compound & space group & system & functional & result \\
\hline
K2NaBO3 & C2 & - & DFT (r2SCAN) & distance to the next valence band 0.00 eV \\
Ga3AlN4 & P-43m & N on Al's site & r²SCAN with HSE06 band edges & transition level above valence band (+2/+1) 0.96 eV; transition level below conduction band (+2/+1) 2.67 eV; transition level above valence band (+1/0) 2.29 eV; transition level below conduction band (+1/0) 1.33 eV; transition level above valence band (0/-1) 2.44 eV; transition level below conduction band (0/-1) 1.19 eV \\